crystal; space group; functional; remark; result
tetragonal Pt₂HfMgSb₂; I4̄2d, #122; r2SCAN + SOC; The undoped crystal's own electrons and holes change the coefficient by 10 μV/K or more up to 10¹⁹ per cm³ at 300 K, up to 10¹⁹ at 600 K and up to 10²⁰ at 900 K, and the second set's often at heavier doping and lower temperature too. Those values hang on the gap, and on giving electrons and holes the same relaxation time. HSE06 gives these bands a gap of 0.07 eV; "undoped Seebeck coefficient (a, 300 K) 11 μV/K; undoped Seebeck coefficient (a, 600 K) 29 μV/K; undoped Seebeck coefficient (a, 900 K) 42 μV/K; undoped Seebeck coefficient (c, 300 K) -58 μV/K; undoped Seebeck coefficient (c, 600 K) -22 μV/K; undoped Seebeck coefficient (c, 900 K) 12 μV/K"
AgTeF6; P-31c; r²SCAN; -; "shear modulus 7.4 GPa; Young's modulus 15.9 GPa; Poisson ratio 0.07; density 4.02 g/cm³; hydrostatic bulk modulus 4.7 GPa; universal anisotropy index 3.9"
Cu6ZnAl6; Immm; r²SCAN; -; "density 5.65 g/cm³; energy above competing phases 95 meV/atom; cohesive energy 3.70 eV/atom; states at Fermi level 0.33 per eV per atom"
tetragonal Ga₂Sr₃O₆; I4/mmm, #139; r²SCAN; no self-trapped carrier was found; electron self-trapping energy 0.00 eV